First-principles data

formula & symmetry & theory & remark & result \\
\hline
Ca₃Pb & Pm-3m & r2SCAN & - & ε_2^inter(0.5 eV) 11; ε_2^inter(0.75 eV) 10; ε_2^inter(1 eV) 13; ε_2^inter(1.25 eV) 13; ε_2^inter(1.5 eV) 18; ε_2^inter(2 eV) 27 \\
La₄Rh & Pm & r2SCAN & - & La 5d orbital occupancy per atom 2.2; occupied La 5d band center relative to the Fermi level -1.26 eV; La 4f orbital occupancy per atom 0.1; occupied La 4f band center relative to the Fermi level -1.37 eV; Rh 4d orbital occupancy per atom 8.3; occupied Rh 4d band center relative to the Fermi level -2.73 eV \\
Cu₅Al₆(100) surface & Immm & r2SCAN & - & surface energy γ 1.02 J/m2 \\
PdSi on top of ZnTe(001) & - & r²SCAN with HSE06 band edges & this method failed a lab check: a barrier's change between two contacts on one III–V crystal; this method failed a lab check: a barrier's change between two nitrides or other such compounds on Si or Ge & barrier height Φ_Bn 1.18 eV; barrier height Φ_Bp 0.78 eV \\